Calculated properties

* solid hydrogen peroxide (HO) (#92), +0.8% (110) biaxial strain: rVV10 lowest zone-centre optic mode frequency (negative when imaginary) 98.36 cm⁻¹
* TiSe$_{2}$/MoS$_{2}$ monolayer junction: r2SCAN+rVV10 with HSE06 band edges (remark: this method failed a lab check: a barrier's change between two contacts, against spectra) Schottky barrier Φ$_{n}$ 1.22 eV, Schottky barrier Φ$_{p}$ 0.855 eV